{"compound": "DyCuPb", "space_group": "P6_3/mmc", "method": "r2SCAN", "elastic tensor component C11 [GPa]": 156, "elastic tensor component C12 [GPa]": 71.5, "elastic tensor component C13 [GPa]": 47.7, "elastic tensor component C33 [GPa]": 88.0, "elastic tensor component C44 [GPa]": 51.1}
{"compound": "Ba2InSbO", "space_group": "P2_1/m", "method": "r2SCAN+rVV10", "elastic tensor component C46 [GPa]": 2.8}
{"compound": "MgAl4S7", "space_group": "Pmn2_1", "method": "r2SCAN", "elastic tensor component C11 [GPa]": 71.9, "elastic tensor component C12 [GPa]": 12.8, "elastic tensor component C13 [GPa]": 12.2, "elastic tensor component C22 [GPa]": 64.1, "elastic tensor component C23 [GPa]": 0.8, "elastic tensor component C33 [GPa]": 60.4}
{"compound": "C19H25NO8", "space_group": "P1", "method": "r2SCAN+rVV10", "elastic tensor component C11 [GPa]": 21.3, "elastic tensor component C12 [GPa]": 7.9, "elastic tensor component C13 [GPa]": 7.9, "elastic tensor component C22 [GPa]": 25.2, "elastic tensor component C23 [GPa]": 9.3, "elastic tensor component C33 [GPa]": 20.3}
{"compound": "Ba4Ir3O10", "space_group": "Cmce", "method": "r2SCAN", "elastic tensor component C11 [GPa]": 177, "elastic tensor component C12 [GPa]": 71.4, "elastic tensor component C13 [GPa]": 74.7, "elastic tensor component C22 [GPa]": 203, "elastic tensor component C23 [GPa]": 74.6, "elastic tensor component C33 [GPa]": 158}
{"compound": "Pd5CuAg4", "space_group": "P4/mmm", "method": "r2SCAN", "elastic tensor component C11 [GPa]": 210, "elastic tensor component C12 [GPa]": 90.9, "elastic tensor component C13 [GPa]": 133, "elastic tensor component C33 [GPa]": 173, "elastic tensor component C44 [GPa]": 70.0, "elastic tensor component C66 [GPa]": 30.6}
{"compound": "MgSnF4", "space_group": "C2/c", "method": "r2SCAN", "elastic tensor component C44 [GPa]": 37.1, "elastic tensor component C55 [GPa]": 39.3, "elastic tensor component C66 [GPa]": 21.6, "elastic tensor component C15 [GPa]": 2.3, "elastic tensor component C25 [GPa]": 5.1, "elastic tensor component C35 [GPa]": 4.5}
{"compound": "C16H14FeN6S4", "space_group": "P-1", "method": "r2SCAN+rVV10", "elastic tensor component C44 [GPa]": 10.4, "elastic tensor component C55 [GPa]": 7.8, "elastic tensor component C66 [GPa]": 12.0, "elastic tensor component C14 [GPa]": -0.3, "elastic tensor component C15 [GPa]": -0.4, "elastic tensor component C16 [GPa]": -3.8}
{"compound": "PrFe4Sb12", "space_group": "Im-3", "method": "r2SCAN", "elastic tensor component C11 [GPa]": 183, "elastic tensor component C12 [GPa]": 22.9, "elastic tensor component C44 [GPa]": 50.0}
{"compound": "Sc4SiSe2", "space_group": "Cmcm", "method": "r2SCAN", "elastic tensor component C11 [GPa]": 141, "elastic tensor component C12 [GPa]": 58.2, "elastic tensor component C13 [GPa]": 52.8, "elastic tensor component C22 [GPa]": 118, "elastic tensor component C23 [GPa]": 67.4, "elastic tensor component C33 [GPa]": 135}
{"compound": "C13H11CoNO6", "space_group": "P-1", "method": "r2SCAN+rVV10", "elastic tensor component C45 [GPa]": 0.7, "elastic tensor component C46 [GPa]": 3.1, "elastic tensor component C56 [GPa]": -6.8}
{"compound": "HfZr3Ge2", "space_group": "Fmm2", "method": "r2SCAN", "elastic tensor component C11 [GPa]": 246, "elastic tensor component C12 [GPa]": 75.2, "elastic tensor component C13 [GPa]": 73.5, "elastic tensor component C22 [GPa]": 232, "elastic tensor component C23 [GPa]": 78.0, "elastic tensor component C33 [GPa]": 243}
{"compound": "Ba2Sr8Mg", "space_group": "C2/m", "method": "r2SCAN", "elastic tensor component C46 [GPa]": 4.5}
{"compound": "Cs3MnO3", "space_group": "P-1", "method": "r2SCAN+U", "elastic tensor component C44 [GPa]": 14.1, "elastic tensor component C55 [GPa]": 16.4, "elastic tensor component C66 [GPa]": 12.8, "elastic tensor component C14 [GPa]": -1.1, "elastic tensor component C15 [GPa]": -3.2, "elastic tensor component C16 [GPa]": -0.8}
{"compound": "ponomarevite (K4Cu4OCl10)", "method": "r2SCAN", "elastic tensor component C44 [GPa]": 4.4, "elastic tensor component C55 [GPa]": 6.9, "elastic tensor component C66 [GPa]": 9.5, "elastic tensor component C15 [GPa]": -2.4, "elastic tensor component C25 [GPa]": 0.4, "elastic tensor component C35 [GPa]": -3.0}
{"compound": "Ca2IrSi2", "space_group": "C2/m", "method": "r2SCAN", "elastic tensor component C46 [GPa]": 1.9}